Formula; Space group; Functional; Convex hull distance ΔE_hull [meV per atom]; Atomization energy per atom [eV/atom]; Electronic density of states at the Fermi level N(EF) [per eV per atom]; γ_bare [mJ/(mol K²)]; Mass density [g/cm^3]
Ba8In2Ge; C2/m, #12; DFT-r2SCAN; 30; 2.67; 0.36; 9.3; 4.67